Sn2TiO4 (P42/mbc) by r2SCAN+D3(BJ)-ATM -> conventional cell volume (28 atoms) 426.3 Å³
trigonal BaMg₂AsBi (P3m1, #156) by DFT (r2SCAN) -> unit-cell volume 152.3 Å³, number of atoms in the cell 5
rhombohedral SiPH₆F (R3m, #160) by PET-OMat-S+D3(BJ) (machine-learned potential) -> unit cell volume (hexagonal axes) 374.0 Å³, number of atoms in the cell 27
orthorhombic ordered Ga₀.₅Al₀.₅P (Pmc2₁, #26) by DFT-PBEsol -> unit cell volume 162.3 Å³, number of atoms in the cell 8